Simulation summary

WTe2 (space group Pmn21) / r²SCAN+D4 / volume of the unit cell (Z = 4) 318.7 Å³
monoclinic Li4CrReO6 (space group C2) / r²SCAN+rVV10 / conventional cell volume 205.0 Å³ / number of atoms in the cell 24 / volume per atom 8.540 Å³